r2SCAN+rVV10 run on Bi2InTe3 (P2/m) finished: density = 7.59 g/cm³, energy above competing phases = 32 meV/atom, cohesive energy = 2.81 eV/atom, states at Fermi level = 0.17 per eV per atom
r2SCAN+rVV10 run on Ba2La8Al2Sb2O3 (P4/mmm) finished: density = 6.03 g/cm³, energy above competing phases = 17 meV/atom, states at Fermi level = 0.55 per eV per atom